PBE run on rutile VO2 (P42/mnm) finished: cell volume = 59.75 Å³, number of atoms in the cell = 6
PET-OMAD-S (machine-learned potential) run on Ba2ZrTiO6 (Fm-3m) finished: unit-cell volume = 541.2 Å³, number of formula units Z = 4
SevenNet-l3i5+D3(BJ) (machine-learned potential) run on alpha-Bi2SeO5 finished: cell volume V (64 atoms) = 1021 Å³, volume per atom = 15.95 Å³
MACE-MPA-0 (machine-learned potential) run on Ag3Au2Sn (C2) finished: unit cell volume = 227.1 Å³, number of formula units Z = 2
r2SCAN run on ZrCoPt2 (P4/mmm) finished: unit-cell volume (Z = 1) = 61.40 Å³
LDA run on W3Mn (R-3m) finished: unit cell volume (hexagonal axes, 12 atoms) = 171.8 Å³, volume per atom = 14.32 Å³
r2SCAN+D4 run on FrRaSiPN4 (Cmc21) finished: unit cell volume = 548.2 Å³, number of atoms in the cell = 32, volume per atom = 17.13 Å³
rigid-ion Morse (force field) run on TiSiO4 (P2) finished: volume of the conventional unit cell (Z = 3) = 279.8 Å³, volume per atom = 15.54 Å³